Computed values

When B3 BeTe is calculated with r2SCAN, the average static dielectric constant is 8.2, the average polar phonon energy is 62 meV and the average phonon energy is 35 meV.